First-principles data

Crystal & Space group & System & Functional & Remark & Result \\
\hline
ZrSnSe2Te2 & P-3m1 & - & rev-vdW-DF2 & - & volume 29 Å³ per atom \\
Ba$_{2}$Ca$_{3}$Al$_{3}$Ge$_{4}$ & P-62m, no. 189 & - & r²SCAN & - & bulk modulus 43 GPa \\
NbMo$_{3}$Co$_{3}$ & P-6m2, no. 187 & ε_[11-20] = -0.75%, uniaxial & r²SCAN & - & density of states within about 0.2 eV of the Fermi level 0.902 states/eV per atom; energy relative to the unstrained cell 0.727 meV/atom; uniaxial stress, positive in tension -2.569 GPa \\
CuSb & P63/mmc & 121Sb Mössbauer spectrum & r²SCAN & - & isomer shift against InSb (Sb) -1.76 mm/s; quadrupole coupling (Sb) -3.36 mm/s; field gradient Vzz (Sb) 7.66 ×10²¹ V/m²; field gradient's asymmetry (Sb) 0.00 \\
zinc-blende AlP & F-43m & Te substituting for Al, 12.5% Te & LDA & - & calculated gap between filled and empty levels 0.000 eV \\
HfRh$_{2}$Al$_{5}$ & I4/mmm, no. 139 & (100)-oriented surface, t$_{film}$ = 4.1 Å & PBEsol & - & work function 4.4 eV \\
Cu$_{3}$PSe$_{2}$S$_{2}$ & Pmn2$_{1}$, no. 31 & free carriers (electrons) & r²SCAN with spin–orbit coupling & The undoped crystal's own electrons and holes change the coefficient by 10 μV/K or more up to 10¹⁹ per cm³ at 900 K, and the second set's often at heavier doping and lower temperature too. Those values hang on the gap, and on giving electrons and holes the same relaxation time. r2SCAN usually makes a gap too narrow. HSE06 gives these bands a gap of 1.56 eV & Seebeck coefficient at 300 K (doping 1e+18 per cm³) -402 μV/K; Seebeck coefficient at 300 K (doping 1e+19 per cm³) -250 μV/K; Seebeck coefficient at 300 K (doping 1e+20 per cm³) -168 μV/K; Seebeck coefficient at 300 K (doping 1e+21 per cm³) -62 μV/K \\
Mn2AlCr3Se8 & R-3m & - & HSE06 & - & calculated least direct gap 1.91 eV \\
AgCrHfS$_{4}$ & P2/m, no. 10 & - & r²SCAN & - & sizes of spin moments (with spin-orbit coupling, Cr) 2.76 μB \\
ScPuBr$_{4}$ & P-1, no. 2 & - & r²SCAN+rVV10 & - & energy above hull 52 meV/atom; cohesive energy 4.06 eV/atom; density 5.64 g/cm³; formation energy with spin-orbit coupling -1.713 eV/atom \\
glassy GaSbTe (atomic ratio Ga:Sb:Te = 23:30:47) & - & - & r²SCAN+rVV10 & a learned potential made the glass & harmonic heat capacity (100 K) 0.176 J/(g K); harmonic heat capacity (150 K) 0.199 J/(g K); harmonic heat capacity (200 K) 0.208 J/(g K); harmonic heat capacity (250 K) 0.213 J/(g K); harmonic heat capacity (300 K) 0.215 J/(g K); harmonic heat capacity (400 K) 0.218 J/(g K) \\
BaCu$_{2}$Ga$_{2}$ & I4/mmm, no. 139 & - & r²SCAN & - & quadrupole coupling size (Cu) 11.1 MHz; highest NQR line (Cu) 5.53 MHz; field gradient Vzz (Ga) 6.02 ×10²¹ V/m²; field gradient's asymmetry (Ga) 0.00; quadrupole coupling size (Ga) 24.9 MHz; highest NQR line (Ga) 12.4 MHz \\